Simulation summary

r2SCAN+rVV10 gives 1T-TiSeS (P3m1) a spectral reflectance R(λ) at 450 nm of 27 %, a spectral reflectance R(λ) at 550 nm of 39 %, a spectral reflectance R(λ) at 633 nm of 52 % and a spectral reflectance R(λ) at 650 nm of 53 %.
DFT-r2SCAN gives Sc6Cu5Ge (Immm, no. 71) a spectral reflectance R(λ) at 450 nm of 36 %, a spectral reflectance R(λ) at 550 nm of 40 %, a spectral reflectance R(λ) at 633 nm of 42 % and a spectral reflectance R(λ) at 650 nm of 43 %.
DFT-r2SCAN gives Y2RhCu (P4/mmm, no. 123) a spectral reflectance R(λ) at 450 nm of 41 %, a spectral reflectance R(λ) at 550 nm of 42 %, a spectral reflectance R(λ) at 633 nm of 55 % and a spectral reflectance R(λ) at 650 nm of 57 %.
DFT-r2SCAN gives BaCaAu4 (P6/mmm) a spectral reflectance R(λ) at 450 nm of 42 %, a spectral reflectance R(λ) at 550 nm of 51 %, a spectral reflectance R(λ) at 633 nm of 46 % and a spectral reflectance R(λ) at 650 nm of 46 %.
DFT-r2SCAN gives CaPtZnSi2 (I-4m2, no. 119) a spectral reflectance R(λ) at 450 nm of 46 %, a spectral reflectance R(λ) at 550 nm of 40 %, a spectral reflectance R(λ) at 633 nm of 36 % and a spectral reflectance R(λ) at 650 nm of 35 %.
DFT-r2SCAN gives CuAl2S4 (Fd-3m) a spectral reflectance R(λ) at 450 nm of 13 %, a spectral reflectance R(λ) at 550 nm of 7 %, a spectral reflectance R(λ) at 633 nm of 4 % and a spectral reflectance R(λ) at 650 nm of 3 %.
DFT-r2SCAN predicts that AgZnAl2 (R3m, no. 160) has a spectral reflectance R(λ) at 450 nm of 82 %, a spectral reflectance R(λ) at 550 nm of 81 %, a spectral reflectance R(λ) at 633 nm of 82 % and a spectral reflectance R(λ) at 650 nm of 82 %.
DFT-r2SCAN predicts that Ti4Ta2Si3C3 (C2/c, no. 15) has a spectral reflectance R(λ) at 450 nm of 45 %, a spectral reflectance R(λ) at 550 nm of 46 %, a spectral reflectance R(λ) at 633 nm of 48 % and a spectral reflectance R(λ) at 650 nm of 48 %.
DFT-r2SCAN gives YPdAl4 (Cmcm, no. 63) a spectral reflectance R(λ) at 450 nm of 60 %, a spectral reflectance R(λ) at 550 nm of 58 %, a spectral reflectance R(λ) at 633 nm of 60 % and a spectral reflectance R(λ) at 650 nm of 60 %.
DFT-r2SCAN gives YCrMnSi2 (I-4m2) a spectral reflectance R(λ) at 450 nm of 50 %, a spectral reflectance R(λ) at 550 nm of 49 %, a spectral reflectance R(λ) at 633 nm of 50 % and a spectral reflectance R(λ) at 650 nm of 50 %.
DFT-r2SCAN predicts that Hf3N (P6_322, no. 182) has a spectral reflectance R(λ) at 450 nm of 46 %, a spectral reflectance R(λ) at 550 nm of 44 %, a spectral reflectance R(λ) at 633 nm of 49 % and a spectral reflectance R(λ) at 650 nm of 50 %.
DFT-r2SCAN gives Mg3Rh2Zn4 (C2/m, no. 12) a spectral reflectance R(λ) at 450 nm of 51 %, a spectral reflectance R(λ) at 550 nm of 50 %, a spectral reflectance R(λ) at 633 nm of 54 % and a spectral reflectance R(λ) at 650 nm of 54 %.
DFT-r2SCAN predicts that Ti3CrCo2 (Cmmm, no. 65) has a spectral reflectance R(λ) at 450 nm of 54 %, a spectral reflectance R(λ) at 550 nm of 52 %, a spectral reflectance R(λ) at 633 nm of 53 % and a spectral reflectance R(λ) at 650 nm of 53 %.
DFT-r2SCAN predicts that RhPdAs (F-43m) has a spectral reflectance R(λ) at 450 nm of 37 %, a spectral reflectance R(λ) at 550 nm of 42 %, a spectral reflectance R(λ) at 633 nm of 57 % and a spectral reflectance R(λ) at 650 nm of 59 %.
DFT-r2SCAN gives ScHf2Cu4Ge4 (Immm, no. 71) a spectral reflectance R(λ) at 450 nm of 50 %, a spectral reflectance R(λ) at 550 nm of 50 %, a spectral reflectance R(λ) at 633 nm of 49 % and a spectral reflectance R(λ) at 650 nm of 48 %.
DFT-r2SCAN gives La4Ir2Sn (Cmcm, no. 63) a spectral reflectance R(λ) at 450 nm of 47 %, a spectral reflectance R(λ) at 550 nm of 49 %, a spectral reflectance R(λ) at 633 nm of 47 % and a spectral reflectance R(λ) at 650 nm of 48 %.
DFT-r2SCAN predicts that Sc3ZrNi2 (Pmc2_1, no. 26) has a spectral reflectance R(λ) at 450 nm of 45 %, a spectral reflectance R(λ) at 550 nm of 50 %, a spectral reflectance R(λ) at 633 nm of 50 % and a spectral reflectance R(λ) at 650 nm of 51 %.
DFT-r2SCAN gives PtCu2Zn (Pmmn, no. 59) a spectral reflectance R(λ) at 450 nm of 56 %, a spectral reflectance R(λ) at 550 nm of 63 %, a spectral reflectance R(λ) at 633 nm of 64 % and a spectral reflectance R(λ) at 650 nm of 64 %.
DFT-r2SCAN gives Fe3Co2 (R-3m) a spectral reflectance R(λ) at 450 nm of 51 %, a spectral reflectance R(λ) at 550 nm of 49 %, a spectral reflectance R(λ) at 633 nm of 53 % and a spectral reflectance R(λ) at 650 nm of 54 %.
DFT-r2SCAN predicts that SrCa2Ga2 (P4/mbm) has a spectral reflectance R(λ) at 450 nm of 63 %, a spectral reflectance R(λ) at 550 nm of 74 %, a spectral reflectance R(λ) at 633 nm of 68 % and a spectral reflectance R(λ) at 650 nm of 66 %.
DFT-r2SCAN predicts that La4ZnAl3 (R-3m, no. 166) has a spectral reflectance R(λ) at 450 nm of 69 %, a spectral reflectance R(λ) at 550 nm of 59 %, a spectral reflectance R(λ) at 633 nm of 57 % and a spectral reflectance R(λ) at 650 nm of 58 %.
DFT-r2SCAN gives Y5AlSi5 (Cmcm, no. 63) a spectral reflectance R(λ) at 450 nm of 45 %, a spectral reflectance R(λ) at 550 nm of 48 %, a spectral reflectance R(λ) at 633 nm of 47 % and a spectral reflectance R(λ) at 650 nm of 47 %.
DFT-r2SCAN gives Sc5CoRu4 (P4/mmm) a spectral reflectance R(λ) at 450 nm of 41 %, a spectral reflectance R(λ) at 550 nm of 41 %, a spectral reflectance R(λ) at 633 nm of 37 % and a spectral reflectance R(λ) at 650 nm of 37 %.
DFT-r2SCAN predicts that PtAuZn2 (Pmmm, no. 47) has a spectral reflectance R(λ) at 450 nm of 46 %, a spectral reflectance R(λ) at 550 nm of 57 %, a spectral reflectance R(λ) at 633 nm of 64 % and a spectral reflectance R(λ) at 650 nm of 66 %.
DFT-r2SCAN gives Rh5CuZn2B2 (P4/mbm) a spectral reflectance R(λ) at 450 nm of 50 %, a spectral reflectance R(λ) at 550 nm of 52 %, a spectral reflectance R(λ) at 633 nm of 54 % and a spectral reflectance R(λ) at 650 nm of 55 %.
DFT-r2SCAN gives CaGa2Bi (P4/mmm, no. 123) a spectral reflectance R(λ) at 450 nm of 74 %, a spectral reflectance R(λ) at 550 nm of 75 %, a spectral reflectance R(λ) at 633 nm of 75 % and a spectral reflectance R(λ) at 650 nm of 74 %.
DFT-r2SCAN gives pentaniobium trisilicide (I4/mcm, no. 140) a spectral reflectance R(λ) at 450 nm of 51 %, a spectral reflectance R(λ) at 550 nm of 53 %, a spectral reflectance R(λ) at 633 nm of 57 % and a spectral reflectance R(λ) at 650 nm of 57 %.
DFT-r2SCAN predicts that Sr2MgNiIn6 (P-3m1, no. 164) has a spectral reflectance R(λ) at 450 nm of 60 %, a spectral reflectance R(λ) at 550 nm of 58 %, a spectral reflectance R(λ) at 633 nm of 56 % and a spectral reflectance R(λ) at 650 nm of 56 %.
DFT-r2SCAN predicts that Sr2Zn7 (R-3m, no. 166) has a spectral reflectance R(λ) at 450 nm of 64 %, a spectral reflectance R(λ) at 550 nm of 62 %, a spectral reflectance R(λ) at 633 nm of 69 % and a spectral reflectance R(λ) at 650 nm of 71 %.
DFT-r2SCAN gives BaAuAl (P2_13, no. 198) a spectral reflectance R(λ) at 450 nm of 53 %, a spectral reflectance R(λ) at 550 nm of 52 %, a spectral reflectance R(λ) at 633 nm of 52 % and a spectral reflectance R(λ) at 650 nm of 53 %.
DFT-r2SCAN gives BaPd4Ga4 (I4/m, no. 87) a spectral reflectance R(λ) at 450 nm of 49 %, a spectral reflectance R(λ) at 550 nm of 56 %, a spectral reflectance R(λ) at 633 nm of 63 % and a spectral reflectance R(λ) at 650 nm of 63 %.
DFT-r2SCAN gives CaAg4Zn2 (I4/mmm, no. 139) a spectral reflectance R(λ) at 450 nm of 70 %, a spectral reflectance R(λ) at 550 nm of 75 %, a spectral reflectance R(λ) at 633 nm of 79 % and a spectral reflectance R(λ) at 650 nm of 80 %.